Calculated properties

Crystal, Symmetry, System, Theory, Remark, Result
monoclinic FeReBr7, No. 7, -, r2SCAN+U+rVV10, -, Fe spin moment magnitude (with SOC) 3.85 μ_B; Re spin moment magnitude (with SOC) 1.71 μ_B; total spin magnetic moment with spin-orbit coupling 2.06 μB per formula unit
cubic LiTl2AlF6, No. 225, -, hybrid DFT (HSE06), -, computed smallest valence-to-conduction band separation at the same k-point 5.51 eV; computed SOC-corrected band gap 5.29 eV; computed lowest direct bandgap including spin-orbit interaction 5.29 eV
orthorhombic BaAg2HfS4, No. 23, -, r2SCAN+rVV10 and r2SCAN, signs depend on the cell's orientation, piezoelectric modulus d14 9.9 pC/N; piezoelectric modulus d25 27.3 pC/N; piezoelectric modulus d36 6.6 pC/N
tetragonal V3Mo2Ru (110) surface, No. 123, 8.5 Å film, hybrid DFT (HSE06), -, E_vac − E_F 4.65 eV
BaCu2O4, I41/a, at 300 K, DFT (r2SCAN), -, Λ_median of heat-carrying phonons 50 nm; median v_g (heat carriers) 2.6 km s⁻¹; median lifetime of the phonons responsible for heat conduction 18 ps
MnFe2Ni2, R-3m, "(0001) surface, 8.0 Å film", hybrid DFT (HSE06), -, magnetic moment 2.41 μB per atom
RaFeTeO6, P312, -, r2SCAN+U, -, principal EFG component V_zz at the Ra site -31.7 ×10²¹ V/m²; radium electric field gradient (EFG) asymmetry parameter 0.17; principal EFG component V_zz at the Fe site 1.36 ×10²¹ V/m²; iron electric field gradient (EFG) asymmetry parameter 0.61; principal EFG component V_zz at the Te site -5.68 ×10²¹ V/m²; tellurium electric field gradient (EFG) asymmetry parameter 0.80
orthorhombic Cu3Pb (100) surface, No. 59, slab: large, DFT (r2SCAN), -, adsorption energy E_ads of F at the r2SCAN level -0.704 eV
TlCePdSe3, P21/m, -, r2SCAN+rVV10, -, electronic DOS at the Fermi energy 0.27 per eV per atom
Ba2NH, R-3m, "Sr on Ba's site, in the growth that favours it most", r2SCAN with HSE06 band edges, -, charge-state +4 formation energy (E_F at the VB maximum) -2.79 eV; charge-state +3 formation energy (E_F at the VB maximum) -2.24 eV
cubic HoGa3, No. 221, -, DFT (r2SCAN), -, electronic DOS at the Fermi energy 0.42 per eV per atom
MgIn4SnSe8, R3m, at 300 K, r2SCAN+rVV10, -, cubic anharmonic force as a percentage of the harmonic force at classical thermal displacements 23; 100 × τ_4ph⁻¹/τ_total⁻¹ for heat-carrying modes 11; percentage contribution of tunneling to thermal conductivity 15
trigonal LiGeP, No. 156, -, DFT (PBEsol), doubtful: two programs disagree under PBEsol, lowest optical phonon frequency at Γ (imaginary shown as negative) 136.1 cm^-1
monoclinic Ag2Al2SeS3, No. 5, "V_S^0, site 4c at 0.25 0.27 0.7, S-rich", DFT (r2SCAN), -, unrelaxed defect formation energy 4.44 eV; change in net magnetic moment 0.0 μ_B
Ti3V3MoNi, R-3, -, DFT (PBEsol), -, average DOS within approximately ±0.4 eV of the Fermi level 1.228 states/eV per atom; shear modulus (VRH average) 33.84 GPa; Young's modulus (Voigt–Reuss–Hill average) 95.28 GPa; elastic modulus C11 216.0 GPa; elastic modulus C12 151.7 GPa; elastic modulus C13 154.4 GPa
Ra3CoTa2O9, P-3m1, -, r2SCAN+U, -, separation of the two highest valence bands in the VBM spin channel 0.05 eV
melt-quenched amorphous 11.7Bi2O3–11.2SiO2–77.1TeO2 (mol%), -, -, r2SCAN+rVV10, a learned potential made the glass, average Born effective charge of Bi 4.39 e; average Born effective charge of O -2.21 e; average Born effective charge of Si 3.75 e; average Born effective charge of Te 4.15 e
BaAg2TiSe3S, P1, -, r2SCAN+SOC, "The undoped crystal's own electrons and holes change the coefficient by 10 μV/K or more up to 10¹⁸ per cm³ at 900 K, and the second set's often at heavier doping and lower temperature too. Those values hang on the gap, and on giving electrons and holes the same relaxation time. r2SCAN usually makes a gap too narrow. HSE06 gives these bands a gap of 1.33 eV", "undoped Seebeck coefficient along the best-conducting direction at 600 K 354 μV K⁻¹; undoped Seebeck coefficient along the best-conducting direction at 900 K 293 μV K⁻¹; undoped Seebeck coefficient along the second-best conducting direction at 600 K 457 μV K⁻¹; undoped Seebeck coefficient along the second-best conducting direction at 900 K 333 μV K⁻¹; S (undoped, third-best conducting axis, 600 K) 328 μV K⁻¹; S (undoped, third-best conducting axis, 900 K) 243 μV K⁻¹"
bixbyite indium sesquioxide, -, Zn_In–V_O pair, DFT (r2SCAN), -, lowest energy found at a separation of 4.78 Å relative to the nearest-neighbor pair (charge state +1) 0.72 eV; lowest energy found at a separation of 4.98 Å relative to the nearest-neighbor pair (charge state +1) 0.49 eV
Ag2ZnF5, Cc, -, DFT (r2SCAN), -, magnetic moment 0.12 μB per atom
rhombohedral Zn7S4Te3, No. 160, -, DFT (r2SCAN), -, "lowest optical phonon frequency at Γ (imaginary shown as negative) 28.25 cm^-1; lattice thermal conductivity at room temperature, averaged over x, y and z 7.870 W/(m·K); lattice thermal conductivity κ_⊥ (normal to c) at room temperature 8.761 W/(m·K); c-axis κ_lat at room temperature 6.087 W/(m·K); mean κ_lat of the monoisotopic crystal at room temperature 8.113 W/(m·K)"
orthorhombic CuMgSnS4, No. 74, 119Sn Mössbauer effect, DFT (r2SCAN), -, isomer shift at Sn nuclei (CaSnO3 or SnO2 standard) 1.23 mm/s; Sn Mössbauer ΔE_Q 0.56 mm/s; principal EFG component V_zz at the Sn site -6.68 ×10²¹ V/m²; tin electric field gradient (EFG) asymmetry parameter 0.18
Ba2AuP, Fm-3m, "temperature: 600, bands: hse06, carriers: holes, doping: 19", "strained cells' levels (r2SCAN, without spin-orbit coupling)", -, hole deformation potential Ξ_h 1.2 eV
tetragonal SrMn2P2, No. 139, "temperature: 300, mass of: Sr, mass: 137.3", "Boltzmann equation in r2SCAN, with Sr's mass set to 137.3", without scattering by spins, "directionally averaged κ_L at room temperature from the r2SCAN phonon BTE with one element's mass altered 4.51 W/(m·K); r2SCAN Boltzmann-transport lattice thermal conductivity κ_l along the best-conducting direction at room temperature after mass substitution on one element 5.48 W/(m·K); minimum over directions of the lattice thermal conductivity κ_l at room temperature from r2SCAN Boltzmann transport with mass substitution on one element 2.55 W/(m·K); lattice thermal conductivity anisotropy κ_max/κ_min at room temperature with one element's mass changed (BTE, r2SCAN) 2.15; orientationally averaged lattice thermal conductivity κ_l at room temperature with monoisotopic elements and mass substitution on one species (Peierls–Boltzmann equation, r2SCAN) 4.52 W/(m·K); r2SCAN phonon thermal conductivity in the a direction at room temperature from Boltzmann transport theory with one element's mass artificially altered 5.48 W/(m·K)"